Simulation summary

Task: estimate the r²SCAN+rVV10 result for Cd1 Cu2 S2 Te2 Ti1 (space group #42) (at 2 GPa).
Answer: atomic volume 23.1 Å3/atom

Task: estimate the r²SCAN result for Al8 Hf1 Y3 (space group #156).
Answer: lightness (L*) 80, CIELAB a* (+ red, − green) 0.00, CIELAB b* 1 and CIE 1976 a,b chroma 1

Task: estimate the r²SCAN + SOC result for La1 Ni1 Sb1 (space group #216).
Answer: spin-orbit split-off energy 0.12 eV, SOC-induced valence-band spin splitting 0.00 meV and SOC-induced conduction-band spin splitting 3 meV

Q: What does r²SCAN+rVV10 give for amorphous Ge20Se42Te38 (remark: a learned potential made the glass)?
A: The average BEC of Ge is 2.44 e, the average BEC of Se is -1.27 e and the average BEC of Te is 0.12 e.

Q: What does SCAN give for Ba2 Ga8 Ru3 (space group #12)?
A: The atomic volume is 21.8 Å3/atom.

Q: What does r²SCAN give for La2Rh4In3 (space group Cmce)?
A: The La 5d PDOS at EF (states/eV/La atom) is 0.31, the La 4f PDOS at EF (states/eV/La atom) is 0.064, the Rh 4d PDOS at EF (states/eV/Rh atom) is 0.36, the In 5s PDOS at EF (states/eV/In atom) is 0.066 and the In 5p PDOS at EF (states/eV/In atom) is 0.35.

Task: estimate the r²SCAN result for the Al 2p core level of zinc-blende AlAs (space group F-43m) (reference: aluminium, in space group 225).
Answer: binding energy EB (E_VBM = 0) 72.66 eV, core-level shift (CLS) -0.04 eV, core-level shift excluding final-state screening -0.69 eV and final-state relaxation component of ΔBE 0.65 eV

Q: What does r²SCAN give for Ti4Ni2Pt3 (space group C2/m)?
A: The nearest-neighbour bond length d(Ti–Ni) is 2.60 Å and the nearest-neighbour bond length d(Ti–Pt) is 2.61 Å.

Task: estimate the r²SCAN result for CdZn4O5 (space group R3m).
Answer: me* 0.14 m0

Q: What does r²SCAN+rVV10 give for monolayer Mo0.25W0.75Se2 stacked on monolayer WSSe?
A: The adhesion energy is 17.70 meV/Å², the d_interlayer is 3.533 Å and the potential step due to the interface dipole is 0.028 eV.

Q: What does r²SCAN+rVV10 give for N1 O1 P1 (space group #24)?
A: The total magnetic moment per atom is 0.00 μB/atom.

Q: What does r²SCAN give for orthorhombic NiGe (space group #62)?
A: The D_calc is 8.20 g/cc, the ΔE vs. competing phases is -38 meV per atom, the E_coh is 4.53 eV per atom and the density of states at the Fermi energy is 0.29 per eV per atom.

Q: What does r²SCAN+rVV10 with HSE06 band edges give for a Si dopant on a Ga site in Al1 Ga1 Sb2 (space group #115) (in the growth that favours it most)?
A: The defect formation energy E^f for a mid-gap Fermi level is 0.76 eV.

Q: What does r²SCAN with HSE06 band edges give for a film of ZrPd3 on AlN (0001) (remark: this method failed its lab check)?
A: The Schottky barrier height for electrons is 2.72 eV and the Schottky barrier height for holes is 2.89 eV.

Task: estimate the HSE06 + SOC result for electron transport in Sr(IO3)2·H2O (space group #15).
Answer: maximum S²σ/τ at room temperature 13 ×10¹⁰ W/(m K² s), maximum S²σ/τ at 600 K 30 ×10¹⁰ W/(m K² s) and maximum S²σ/τ at 900 K 41 ×10¹⁰ W/(m K² s)

Q: What does r²SCAN+U give for Ni2 O10 P3 (space group #11)?
A: The elastic tensor component C11 is 161 GPa, the elastic tensor component C12 is 62.0 GPa, the elastic tensor component C13 is 61.9 GPa, the elastic tensor component C22 is 176 GPa, the elastic tensor component C23 is 50.8 GPa and the elastic tensor component C33 is 260 GPa.

When Mg1 Se1 (zinc blende, F-43m) is measured, the band gap is 4.05 eV (300 K).
Q: What does HSE give for Mg1 Se1 (space group #119)?
A: The computed band-gap energy is 3.61 eV.

Q: What does r²SCAN give for a film of GdB6 on diamond (100)?
A: The interfacial energy γ is 4.14 J m-2.

Q: What does r²SCAN with HSE06 band edges give for the a-Al2O3/Ni3Pt interface (remark: a learned potential made the glass; doubtful)?
A: The Schottky barrier height for holes is 3.692 eV.

Q: What does GGA-PBEsol give for the (100) surface of Ge1 Sb1 V1 (space group #129) (7.2 Å film)?
A: The computed band-gap energy is 0.00 eV.

Task: estimate the r²SCAN+rVV10 result for In3S4 (space group Fd-3m).
Answer: intraband plasma frequency for a-axis polarisation 3.64 eV, Drude plasma frequency for E ∥ b 3.64 eV, Drude plasma frequency for E ∥ c 3.64 eV and free-carrier plasma frequency along the direction where it is highest 3.64 eV

Q: What does r²SCAN give for K2 Li2 S4 Ti1 (space group #132)?
A: The me* in the ab plane is 2.7 m0 and the c-axis electron effective mass is 2.1 m0.

Q: What does r²SCAN give for Fe2 Hf3 Pd1 (space group #123)?
A: The DOS at EF with SOC is 0.52 per eV per atom.

Q: What does r²SCAN give for Al3 Au4 Cu1 Y2 (space group #115)?
A: The plasma frequency is 4.75 eV, the r.m.s. Fermi speed is 5.50 ×10⁵ m/s, the ρ0λ product is 12.8 ×10⁻¹⁶ Ω m², the lowest Drude plasma frequency is 3.31 eV, the ħω_p (max) is 5.33 eV and the product of bulk resistivity and mean free path (ρ0λ) along the optimal axis is 10.2 ×10⁻¹⁶ Ω m².

Task: estimate the HSE06 with spin-orbit coupling result for TiTaN3 (space group R3c).
Answer: minimum direct gap minus fundamental gap from HSE06 with spin-orbit coupling 0.08 eV and HSE06 band gap reduction due to spin-orbit coupling 0.02 eV

Q: What does HSE give for Mo1 O6 Ta1 V2 (space group #146)?
A: The computed minimum direct band gap is 2.22 eV.

Task: estimate the PET-OMAD-S (machine-learned potential) result for Al1 Ca4 Cd1 Pt4 (space group #47) (1 + 1 superlattice).
Answer: atomic volume 21.3 Å3/atom

Task: estimate the r²SCAN result for O2 Si1 (space group #2).
Answer: silicon 3p occupation number per atom 0.9, VBM-referenced center of mass of the occupied Si 3p partial DOS -4.52 eV, oxygen 2p occupation number per atom 5.2 and VBM-referenced center of mass of the occupied O 2p partial DOS -2.64 eV

Task: estimate the r²SCAN result for BaRuSn3 (space group I4mm).
Answer: mean Ba Bader volume 26.9 Å^3, mean Ru Bader volume 24.0 Å^3 and mean Sn Bader volume 27.9 Å^3

Task: estimate the r²SCAN+rVV10 result for the (100) surface of CsGa5Te8 (space group I-4m2).
Answer: E_surf 0.39 J m-2

Task: estimate the PET-OMat-S (machine-learned potential) result for Fe3 Mn1 Ni1 (space group #160).
Answer: lowest optical phonon frequency at Γ (imaginary shown as negative) 90.40 1/cm

Task: estimate the r²SCAN+rVV10 result for the (100) surface of P2 Pb3 S8 (space group #198) (top layer S (out of 3 S), then S, Pb, 2 S (out of 3 S) and P, from the bulk band edges).
Answer: surface electron affinity (EA) 3.67 eV